Within PBEsol, from the optical spectrum, CaTl2Pb (space group I4/mmm) (wavelength: 633, thickness: 10) is found to have a plasma energy of the free electrons of 5.87 eV.
rhombohedral SnPd₂Li₂ (space group R3m, No. 160) was studied in r2SCAN, from the optical spectrum, where its plasma energy of the free electrons equals 5.66 eV.
Within r2SCAN+rVV10, from the optical spectrum, trigonal Zr₂CBr₂ (space group P3̄m1, No. 164) (wavelength: 633, thickness: 10) is found to have a plasma energy of the free electrons of 2.21 eV.
orthorhombic Y₂SbTe₅ (space group Amm2, No. 38) (wavelength: 800, thickness: 10) was studied in PBEsol, from the optical spectrum, where its plasma energy of the free electrons equals 4.53 eV.
Within PBE, from the optical spectrum, cubic InBa (space group Pm3̄m, No. 221) (wavelength: 633, thickness: 10) is found to have a plasma energy of the free electrons of 4.23 eV.
tetragonal IrTh₂C₂ (space group I4/mmm, No. 139) was studied in r2SCAN, from the optical spectrum, where its plasma energy of the free electrons equals 3.63 eV.
tetragonal SnCa (space group P4/mmm, No. 123) (wavelength: 555, thickness: 10) was studied in PBEsol, from the optical spectrum, where its plasma energy of the free electrons equals 5.99 eV.
SrPtGa (space group Pnma) was studied in r2SCAN, from the optical spectrum, where its plasma energy of the free electrons equals 3.72 eV.
Within r2SCAN+rVV10, from the optical spectrum, rhombohedral Cu₄KP₂ (space group R3̄m, No. 166) (wavelength: 633, thickness: 10) is found to have a plasma energy of the free electrons of 4.11 eV.
Within r2SCAN, from the optical spectrum, Ti2Ag2Al (space group I4/mmm) is found to have a plasma energy of the free electrons of 4.16 eV.
Within r2SCAN+rVV10, from the optical spectrum, orthorhombic InCdTl₂Te₅ (space group Imm2, No. 44) is found to have a plasma energy of the free electrons of 3.99 eV.
Within PBE, from the optical spectrum, hexagonal SrSi₂ (space group P6/mmm, No. 191) (wavelength: 800, thickness: 10) is found to have a plasma energy of the free electrons of 5.69 eV.
Within r2SCAN+rVV10, from the optical spectrum, Rb5Bi4 (space group C2/m) is found to have a plasma energy of the free electrons of 1.07 eV.
cubic ReTaSr₂O₆ (space group Fm3̄m, No. 225) (wavelength: 633, thickness: 10) was studied in PBEsol, from the optical spectrum, where its plasma energy of the free electrons equals 3.91 eV.
Within r2SCAN, from the optical spectrum, hexagonal Laves phase Be₂V is found to have a plasma energy of the free electrons of 2.88 eV.
Within PBEsol, from the optical spectrum, orthorhombic Pd₃Mg₃GeSb₂ (space group Imm2, No. 44) (wavelength: 633, thickness: 10) is found to have a plasma energy of the free electrons of 5.52 eV.
Li3Pd3InGe5 (space group Pbam) (wavelength: 800, thickness: 10) was studied in r2SCAN, from the optical spectrum, where its plasma energy of the free electrons equals 2.74 eV.
Within r2SCAN+rVV10, from the optical spectrum, ThTe3 (space group Cmcm) is found to have a plasma energy of the free electrons of 4.89 eV.
Within r2SCAN, from the optical spectrum, tetragonal Co₂LuB₂ (space group I4/mmm, No. 139) is found to have a plasma energy of the free electrons of 4.89 eV.
Within r2SCAN, from the optical spectrum, trigonal In₂Pd₂Mg (space group P3̄m1, No. 164) is found to have a plasma energy of the free electrons of 6.58 eV.
Within r2SCAN, from the optical spectrum, NaCl-type ThSb is found to have a plasma energy of the free electrons of 4.84 eV.
K2Ba2Pt (space group P-3m1) (wavelength: 633, thickness: 10) was studied in r2SCAN, from the optical spectrum, where its plasma energy of the free electrons equals 3.06 eV.
Within r2SCAN, from the optical spectrum, tetragonal DyS₂ (space group P4/nmm, No. 129) is found to have a plasma energy of the free electrons of 5.49 eV.
tetragonal Sn₂MgY₂ (space group P4/mbm, No. 127) (wavelength: 300, thickness: 10) was studied in PBE, from the optical spectrum, where its plasma energy of the free electrons equals 2.65 eV.